DFT results

1. SrCuSb (P63/mmc): HSE06 + spin-orbit coupling electron effective mass along the lightest direction 0.65 m₀, conduction-band effective mass along the heaviest axis 1.1 m₀, electron effective mass for density of states calculations 2.6 m₀, conduction-band effective DOS at 300 K 1.1e+20 cm^-3, hole eff. mass 0.13 m₀, smallest eigenvalue of the hole effective mass tensor 0.096 m₀